We ran Boltzmann equation in r²SCAN, with Mg's mass set to 65.4 on SrMg2As2 [P-3m1] (temperature: 300, grain: 50, mass of: Mg, mass: 65.4) and found that its relative coherence contribution to the lattice thermal conductivity at 300 K (BTE, r2SCAN, one element's mass changed) is 1 %, its r2SCAN BTE 4ph share of heat-carrying phonon scattering at T = 300 K with mass substitution on one element is 6 %, its mean free path Λ50 at which the normalized cumulative κ_lat reaches 0.5 (r²SCAN BTE, one element's mass modified, T = 300 K) is 27.8 nm and its mean phonon thermal conductivity κph for 50 nm grains at 300 K from the Boltzmann transport equation with r2SCAN force constants and an altered mass for one atomic species is 3.20 W/m-K.